Computed values

Crystal  Symmetry  System  Method  Remark  Result
3R β-CuSCN  R3m, no. 160  H at an interstitial site  r²SCAN with HSE06 band edges  -  E(-/0) - E_VBM 1.10 eV; E_CBM - E(-/0) 2.32 eV
R-3m PtTe(0001) on P63mc AlN(10-10)  -  -  r²SCAN+rVV10 with HSE06 band edges  this method failed a lab check: a barrier's change between two metals on one substrate  electron barrier height 3.63 eV; hole barrier height 2.01 eV
Sn3SeS2  Pnma, no. 62  -  HSE06 hybrid DFT  -  calculated electronic band gap 1.0 eV
Sr9In4  I4/m, no. 87  -  r2SCAN meta-GGA  -  shear modulus G 7.6 GPa; tensile modulus 20.4 GPa; Poisson's ratio ν 0.34; theoretical density 3.97 g/cm3; bulk modulus 21.8 GPa; A^U 5.0
WPt2  I4/mmm, no. 139  -  r2SCAN meta-GGA  -  average Bader volume of W 12.8 Å³; average Bader volume of Pt 16.6 Å³
CoFePaO6  P4_2nm, no. 102  -  r²SCAN+U  -  electron band mass 2.30 m0
RbPa2SbS8  Cm, no. 8  -  r²SCAN+rVV10  -  V_zz at the Sb nucleus -24.8 ×10²¹ V/m²; EFG asymmetry parameter η at the Sb site 0.92; magnitude of C_Q(Sb) 326 MHz; highest nuclear quadrupole resonance frequency of antimony 87.2 MHz
GaAl4Sb5  Imm2, no. 44  -  Boltzmann equation in r²SCAN+rVV10  -  r2SCAN BTE coherent share of κ_lat at 300 K 0.46 %; highest-to-lowest directional ratio of lattice thermal conductivity κ_l at 300 K obtained by solving the BTE with r2SCAN force constants 1.28; lowest principal lattice thermal conductivity at 300 K from the phonon Boltzmann equation with r2SCAN force constants 32.62 W/(m·K); r2SCAN BTE mode-averaged phonon linewidth normalized by frequency at 300 K 0.32 %; average lattice thermal conductivity at 300 K from the Boltzmann transport equation with r2SCAN 37.02 W/(m·K)